Computed values

HSE06 + SOC gives Sn₃Mg₅K₂ [I4/mmm, tetragonal] a thermopower of the undoped material at 300 K assuming DOS-proportional scattering of -26 uV/K, a thermopower of the undoped material at 600 K assuming DOS-proportional scattering of -72 uV/K and a thermopower of the undoped material at 900 K assuming DOS-proportional scattering of -90 uV/K.

r2SCAN+rVV10 predicts that GaCuLa₂Se₅ [Cmc2₁, orthorhombic] has an energy above the hull (EAH) of 43 meV atom⁻¹, a crystal binding energy relative to isolated atoms of 4.75 eV/atom and a ρ of 6.11 g/cm^3.